First-principles data

HSE06 run on tetragonal TaPt6Sn in P4/mmm finished: unit cell volume (Z = 1) = 127.2 Å³
SevenNet-0 (machine-learned potential) run on Sc3Ga in P63/mmc finished: unit cell volume = 170.7 Å³, number of atoms in the cell = 8
r2SCAN run on RbLuS2 in P63/mmc finished: unit cell volume (8 atoms) = 208.8 Å³
r2SCAN+rVV10 run on Ag2Al2SSe3 in C2 finished: unit cell volume = 371.7 Å³, number of formula units Z = 2
r2SCAN run on cubic Ta4Co3Sn4 in P-43m finished: unit cell volume (11 atoms) = 202.1 Å³
SevenNet-0+D3(BJ) (machine-learned potential) run on SbSBr in Pnma finished: unit cell volume = 307.4 Å³, number of formula units Z = 4
r2SCAN+rVV10 run on monoclinic CaAgBr4 in P2_1/c finished: unit cell volume (Z = 2) = 356.3 Å³, volume per atom = 29.69 Å³
r2SCAN run on Fr4NaCd3F12 in Im-3m finished: unit cell volume (40 atoms) = 736.8 Å³
r2SCAN run on hexagonal LaTeF in P-6m2 finished: unit cell volume = 72.99 Å³, number of atoms in the cell = 3
r2SCAN run on rhombohedral PdTi4S8 in R-3m finished: unit cell volume (hexagonal axes) = 753.5 Å³, number of formula units Z = 3
PBE run on trigonal SnSi2Ge3 in P3m1 finished: unit cell volume (Z = 1) = 147.3 Å³
PET-MAD-S 1.6 (machine-learned potential) run on monoclinic SnSi5 in P2_1/m finished: unit cell volume = 267.6 Å³, number of atoms in the cell = 12
SevenNet-l3i5 (machine-learned potential) run on orthorhombic RuCoPdSi6 in Imm2 (remark: doubtful: it relaxed to a cell whose proportions differ from the given one's by over 8%) finished: unit cell volume (18 atoms) = 259.2 Å³
TPSS run on orthorhombic TiIr in Cmmm finished: unit cell volume (8 atoms) = 118.6 Å³
LDA run on Hf7W6O30 in P3 finished: unit cell volume (Z = 1) = 576.9 Å³, volume per atom = 13.42 Å³
r2SCAN run on BiSbO4 in Pnna finished: unit cell volume (24 atoms) = 323.0 Å³
LDA run on rhombohedral K4ZnAs2 in R-3m finished: unit cell volume (hexagonal axes, 21 atoms) = 704.9 Å³
EAM (force field) run on cubic Pt in Im-3m finished: unit cell volume = 30.05 Å³, number of atoms in the cell = 2
LDA run on NbMo2 in P-3m1 finished: unit cell volume = 47.37 Å³, number of formula units Z = 1, volume per atom = 15.79 Å³
PW91 run on wurtzite MgSe in P6_3mc finished: unit cell volume = 107.2 Å³, number of atoms in the cell = 4, volume per atom = 26.80 Å³
PBEsol run on tetragonal ordered BaZn3.5Cd0.5 in P-4m2 finished: unit cell volume = 218.9 Å³, number of atoms in the cell = 10
SevenNet-l3i5+D3(BJ) (machine-learned potential) run on monoclinic ordered ScGa0.5Al0.5Se3 in Cm finished: unit cell volume = 454.0 Å³, number of atoms in the cell = 20
r2SCAN run on tetragonal BaMnCuP2 in P4_2/mmc finished: unit cell volume (Z = 2) = 203.4 Å³
r2SCAN run on orthorhombic HfNiB4 in Pbam finished: unit cell volume (Z = 4) = 209.0 Å³
PBEsol run on orthorhombic Hf2GeNbO8 in Amm2 finished: unit cell volume (24 atoms) = 259.4 Å³
r2SCAN run on Lu2MoO5 in P42/m finished: unit cell volume = 406.7 Å³, number of atoms in the cell = 32
EAM (force field) run on AlAgCu in Imma finished: unit cell volume (12 atoms) = 193.7 Å³
r2SCAN run on SiGe4 in R-3m finished: unit cell volume (hexagonal axes) = 666.6 Å³, number of formula units Z = 6
r2SCAN run on rhombohedral Ta2O3 in R-3 finished: unit cell volume (hexagonal axes) = 816.6 Å³, number of atoms in the cell = 60
SCAN+rVV10 run on trigonal In5SbS9 in P31m finished: unit cell volume (15 atoms) = 345.7 Å³
r2SCAN run on monoclinic GaSi2PO2N4 in P2_1 finished: unit cell volume = 242.0 Å³, number of atoms in the cell = 20
MACE-MPA-0 (machine-learned potential) run on monoclinic AgInW2O8 in P2/c finished: unit cell volume = 320.8 Å³, number of atoms in the cell = 24